Computed values

Compound; Symmetry; System; Functional; Result
AlIrTi₂; P4/mmm, No. 123; -; PBEsol; lowest Γ-point phonon frequency excluding acoustic modes (imaginary reported as negative) 129.5 cm⁻¹
hcp iridium; -; -1% (0001) biaxial strain; PBE; lowest Γ-point phonon frequency excluding acoustic modes (imaginary reported as negative) 118.0 cm⁻¹
Al₂InScN₄; R3m, No. 160; -; PET-OMat-S (machine-learned potential); "lowest Γ-point phonon frequency excluding acoustic modes (imaginary reported as negative) 115.1 cm⁻¹; Tr(κ_L)/3 at 300 K 7.149 W/(m·K); phonon thermal conductivity perpendicular to the c-axis at 300 K 8.093 W/(m·K); direction-averaged lattice contribution to the thermal conductivity at 300 K with every element isotopically pure 7.153 W/(m·K)"
ε-titanium hydride; I4/mmm, No. 139; -; PET-OMat-S (machine-learned potential); lowest Γ-point phonon frequency excluding acoustic modes (imaginary reported as negative) 1060 cm⁻¹
HfNbN2; P-6m2; -; r2SCAN; "lowest Γ-point phonon frequency excluding acoustic modes (imaginary reported as negative) 135.2 cm⁻¹; phonon-limited in-plane resistivity ρ_ab at 300 K 48.74 μΩ-cm; c-axis ρ_e-ph at 300 K 22.17 μΩ-cm; e-ph coupling constant 0.592; electron mean free path (EMFP) at 300 K 4.402 nm"
NbTa₂N₃; R32, No. 155; +3.6% (0001) biaxial strain; PBEsol; lowest Γ-point phonon frequency excluding acoustic modes (imaginary reported as negative) 189.6 cm⁻¹
NbVCN; P3m1, No. 156; -; SevenNet-l3i5 (machine-learned potential); lowest Γ-point phonon frequency excluding acoustic modes (imaginary reported as negative) 167.8 cm⁻¹
Al₃NiCu; P3m1, No. 156; -; EAM (force field); lowest Γ-point phonon frequency excluding acoustic modes (imaginary reported as negative) 108.4 cm⁻¹
MoSi2-type PdTi₂; -; +1.5% biaxial (001) strain at constant perpendicular cell length; PBEsol; "lowest Γ-point phonon frequency excluding acoustic modes (imaginary reported as negative) 146.7 cm⁻¹; phonon-limited in-plane resistivity ρ_ab at 300 K 15.06 μΩ-cm; c-axis ρ_e-ph at 300 K 20.32 μΩ-cm; e-ph coupling constant 0.294; electron mean free path (EMFP) at 300 K 7.373 nm"
Mg₂CdN₂; P3̄m1, No. 164; -; PBEsol; lowest Γ-point phonon frequency excluding acoustic modes (imaginary reported as negative) 100.6 cm⁻¹
BeCdSSe; P3m1, No. 156; -; PET-OMAD-S (machine-learned potential); lowest Γ-point phonon frequency excluding acoustic modes (imaginary reported as negative) 75.30 cm⁻¹
PbCaLi₂O₄; I4̄2m, No. 121; -; PBEsol; "lowest Γ-point phonon frequency excluding acoustic modes (imaginary reported as negative) 176.2 cm⁻¹; average ε_∞ 4.659; n_avg (long-wavelength limit, mean over directions) 2.158"